Calculated properties

Formula	Symmetry	Method	Result
BeCrO4	Cc	r2SCAN+U	cell volume V (24 atoms) 364.1 Å³; volume per atom 15.17 Å³
MoSeTe	P63mc	r2SCAN+D3(BJ)	volume of the conventional unit cell (Z = 2) 136.5 Å³